NbSb2 (C2/m); PBEsol, quasi-harmonic to first order, at constant pressure; heat capacity at constant pressure at 300 K by PBEsol: 72.3 J/(mol K)
Al₉Si (P4/m); PBEsol, quasi-harmonic to first order, at constant pressure, with the electrons' part, if any; heat capacity at constant pressure at 300 K by PBEsol: 244 J/(mol K)
Hg₂INaO₂ (P6₂22); PBEsol, quasi-harmonic to first order, at constant pressure; heat capacity at constant pressure at 300 K by PBEsol: 136.8 J/(mol K)
HoP₂Ru₂ (I4/mmm); PBEsol, quasi-harmonic to first order, at constant pressure; heat capacity at constant pressure at 300 K by PBEsol: 113.5 J/(mol K)
cubic CTi₂; PBEsol, quasi-harmonic to first order, at constant pressure, with the electrons' part, if any; heat capacity at constant pressure at 300 K by PBEsol: 57.0 J/(mol K)
Gd2Ni3B6 (Cmmm); PBEsol, quasi-harmonic to first order, at constant pressure, with the electrons' part, if any; heat capacity at constant pressure at 300 K by PBEsol: 209 J/(mol K)
AsTe (Fm-3m); PBEsol, quasi-harmonic to first order, at constant pressure; heat capacity at constant pressure at 300 K by PBEsol: 51.8 J/(mol K)
CaPtSi₃ (I4mm); PBEsol, quasi-harmonic to first order, at constant pressure, with the electrons' part, if any; heat capacity at constant pressure at 300 K by PBEsol: 115.0 J/(mol K)
ErGa₂Zn₂ (I4/mmm); PBEsol, quasi-harmonic to first order, at constant pressure, with the electrons' part, if any; heat capacity at constant pressure at 300 K by PBEsol: 123.0 J/(mol K)
Bi₅Ce₃Ti (P6₃/mcm); PBEsol, quasi-harmonic to first order, at constant pressure, with the electrons' part, if any; heat capacity at constant pressure at 300 K by PBEsol: 238.5 J/(mol K)
Ge₃Pa (Pm-3m); PBEsol, quasi-harmonic to first order, at constant pressure, with the electrons' part, if any; heat capacity at constant pressure at 300 K by PBEsol: 99.6 J/(mol K)
LaRu4Sb12 (Im-3); PBEsol, quasi-harmonic to first order, at constant pressure, with the electrons' part, if any; heat capacity at constant pressure at 300 K by PBEsol: 415 J/(mol K)
BaTb2MgO5 (Immm); PBEsol, quasi-harmonic to first order, at constant pressure, with the electrons' part, if any; heat capacity at constant pressure at 300 K by PBEsol: 190.8 J/(mol K)
Sm3Er3Tl2 (Im-3m); PBEsol, quasi-harmonic to first order, at constant pressure, with the electrons' part, if any; heat capacity at constant pressure at 300 K by PBEsol: 208.0 J/(mol K)
BaNb₂O₆ (P-3); PBEsol, quasi-harmonic to first order, at constant pressure, with the electrons' part, if any; heat capacity at constant pressure at 300 K by PBEsol: 173.7 J/(mol K)
AlGe₃Si₆ (Imm2); PBEsol, quasi-harmonic to first order, at constant pressure; heat capacity at constant pressure at 300 K by PBEsol: 214 J/(mol K)
filled skutterudite LaOs₄P₁₂; PBEsol, quasi-harmonic to first order, at constant pressure, with the electrons' part, if any; heat capacity at constant pressure at 300 K by PBEsol: 367 J/(mol K)
CaPPd₃ (Aea2); PBEsol, quasi-harmonic to first order, at constant pressure, with the electrons' part, if any; heat capacity at constant pressure at 300 K by PBEsol: 119.5 J/(mol K)
B₄Ir₅Y₂ (Fmmm); PBEsol, quasi-harmonic to first order, at constant pressure, with the electrons' part, if any; heat capacity at constant pressure at 300 K by PBEsol: 232 J/(mol K)
Sc3P (Pnma); PBEsol, quasi-harmonic to first order, at constant pressure, with the electrons' part, if any; heat capacity at constant pressure at 300 K by PBEsol: 95.6 J/(mol K)
B₂GaRh₅Sc₂ (P4/mbm); PBEsol, quasi-harmonic to first order, at constant pressure, with the electrons' part, if any; heat capacity at constant pressure at 300 K by PBEsol: 223 J/(mol K)
AuCd₃Hg₂Yb₃ (P-62m); PBEsol, quasi-harmonic to first order, at constant pressure, with the electrons' part, if any; heat capacity at constant pressure at 300 K by PBEsol: 235.8 J/(mol K)
SrVTcB6 (Imm2); PBEsol, quasi-harmonic to first order, at constant pressure; heat capacity at constant pressure at 300 K by PBEsol: 154.8 J/(mol K)
As₇Re₃ (Im-3m); PBEsol, quasi-harmonic to first order, at constant pressure, with the electrons' part, if any; heat capacity at constant pressure at 300 K by PBEsol: 239 J/(mol K); vs expt.: heat capacity = 248.64 J/(mol K) (single crystal, 298.15 K)